{"compound": "MgSeO4", "space_group": "I-4", "method": "r²SCAN", "remark": "without LO-TO splitting", "highest-frequency Γ mode without LO–TO splitting [cm^-1]": 912}